Computed values

PBEsol gives B4 Mn2 Ti1 (space group Immm) an average surface energy γ$_{avg}$ of the Wulff particle of 3.166 J/m^2, a flatness of the Wulff construction of 1.01, an elongation of the Wulff shape of 1.04, a Wulff crystal sphericity of 0.92 and an E$_{form}$ (5 nm NP) of -0.520 eV atom⁻¹.

r2SCAN predicts that KLi2VSi4O12 (space group C2) has an average surface energy γ$_{avg}$ of the Wulff particle of 0.53 J/m^2 and a fractional area of the dominant set of symmetry-equivalent faces on the Wulff polyhedron of 68 %.